DFT results

## Zn5S3SeTe (Imm2)
DFT (r2SCAN) results
unit cell volume (20 atoms): 437.0 Å³
volume per atom: 21.85 Å³

## Al5AgMoW (P4/mmm)
PET-OMat-S (machine-learned potential) results
unit cell volume: 124.9 Å³
number of atoms in the cell: 8
volume per atom: 15.61 Å³

## Be2MgPN (C2/m)
DFT (PBEsol) results
unit cell volume: 214.2 Å³
number of formula units Z: 4

## C40H26K2O8 (C2/c)
r²SCAN+rVV10 results
unit cell volume: 1411 Å³
number of formula units Z: 2

## SnSrF6 (R-3)
hybrid DFT (HSE06) results
unit cell volume (hexagonal axes, 24 atoms): 505.7 Å³

## Be4CsAs3 (P4/mmm)
revTPSS results
unit cell volume (8 atoms): 149.0 Å³
volume per atom: 18.62 Å³

## Al6N5P (P-6m2)
PBE+D3(BJ) results
unit cell volume: 197.5 Å³
number of formula units Z: 1

## strontium digallide (P6/mmm)
DFT (r2SCAN) results
unit cell volume: 77.59 Å³
number of formula units Z: 1

## PtRh5 (Cmmm)
r²SCAN+rVV10 results
unit cell volume: 166.0 Å³
number of atoms in the cell: 12

## CuNiAs2 (P-3m1)
GAM results
unit cell volume (Z = 1): 63.96 Å³
volume per atom: 15.99 Å³

## Cd3SnSe3Te (P3m1)
DFT (PBEsol) results
unit cell volume: 250.4 Å³
number of formula units Z: 1

## RuAg2CsBr8 (P-1)
r²SCAN+rVV10 results
unit cell volume (12 atoms): 352.6 Å³
volume per atom: 29.38 Å³

## C4H9Cl2F3O3PSSb (P2_1/c)
r²SCAN+D3(BJ)-ATM results
remark: doubtful: the cell isn't fully relaxed
unit cell volume (96 atoms): 1287 Å³
volume per atom: 13.40 Å³

## Pt2YLa2 (R-3)
DFT (r2SCAN) results
unit cell volume (hexagonal axes, 45 atoms): 1207 Å³

## TiZrSi4 (Amm2)
PET-OMAD-S (machine-learned potential) results
unit cell volume: 181.3 Å³
number of formula units Z: 2

## LaCuAcO4 (I4mm)
r²SCAN+rVV10 results
unit cell volume (Z = 2): 194.2 Å³
volume per atom: 13.87 Å³